SrSn3S4 (Pm), F_{S}, 1a (0.92, 0, 0.74) | r²SCAN+rVV10 with HSE06 band edges | (+1/−1) level relative to the valence band maximum 0.80 eV | (+1/−1) level's depth below the conduction band minimum 0.28 eV
Bi2O3 (P-421c), Pb on Bi's site | HSE06 | (+1/−1) level relative to the valence band maximum 1.11 eV | (+1/−1) level's depth below the conduction band minimum 1.56 eV
diamond cubic Si, nearest-neighbor B_{Si}–Se_{Si} pair | HSE06 (remark: at or just beyond a band edge in HSE06) | (0/−1) level relative to the valence band maximum 1.19 eV | (0/−1) level's depth below the conduction band minimum -0.04 eV
Mg3(BO3)2 (Pnnm), C on O's site, site 4g at 0.25 0.68 0 | r²SCAN with HSE06 band edges (remark: further charges may be stable) | (+4/+2) level relative to the valence band maximum 2.05 eV | (+4/+2) level's depth below the conduction band minimum 5.22 eV | (+2/+1) level relative to the valence band maximum 2.20 eV | (+2/+1) level's depth below the conduction band minimum 5.07 eV | (+1/0) level relative to the valence band maximum 2.21 eV | (+1/0) level's depth below the conduction band minimum 5.05 eV
magnesite (MgCO3) (R-3c), Li_{Mg} | r²SCAN with HSE06 band edges (remark: further charges may be stable) | (0/−1) level relative to the valence band maximum 1.87 eV | (0/−1) level's depth below the conduction band minimum 5.29 eV
RbYO2 (R-3m), interstitial Y | HSE06 | (+3/+1) level relative to the valence band maximum 3.79 eV | (+3/+1) level's depth below the conduction band minimum 1.37 eV
chalcopyrite AgGaS2 (I-42d), Sr_{Ag} | r²SCAN with HSE06 band edges | (+1/0) level relative to the valence band maximum 2.22 eV | (+1/0) level's depth below the conduction band minimum 0.03 eV
V2Te2O9 (P21/c), O vacancy, site 4e at 0.19 0.64 0.95 | r²SCAN with HSE06 band edges (remark: further charges may be stable) | (+2/+1) level relative to the valence band maximum 2.10 eV | (+2/+1) level's depth below the conduction band minimum 1.13 eV
Zr2Pt2GaSb (I-42d), Te_{Sb} | r²SCAN with HSE06 band edges | (+1/0) level relative to the valence band maximum 1.37 eV | (+1/0) level's depth below the conduction band minimum 0.03 eV
CaZn3O4 (Cm), Vac_{O}, 2a (0.31, 0, 0.29) | HSE06 (remark: further charges may be stable) | (+2/0) level relative to the valence band maximum 2.56 eV | (+2/0) level's depth below the conduction band minimum 0.46 eV
Ba2TiSnO6 (Fm-3m), Vac_{Ba} | DD-RSH-CAM | (−1/−2) level relative to the valence band maximum 1.47 eV | (−1/−2) level's depth below the conduction band minimum 4.11 eV
SrY2Si3O10 (P-1), Vac_{O}, crystallographic site 2i, (x, y, z) = (0.03, 0.71, 0.04) | r²SCAN with HSE06 band edges | (+2/0) level relative to the valence band maximum 3.26 eV | (+2/0) level's depth below the conduction band minimum 3.56 eV | (0/−1) level relative to the valence band maximum 6.49 eV | (0/−1) level's depth below the conduction band minimum 0.32 eV